DFT results

r²SCAN+rVV10 run on tetragonal MnAl2Te4 in No. 82 finished: isochoric specific heat at 298 K = 0.264 J/(g K)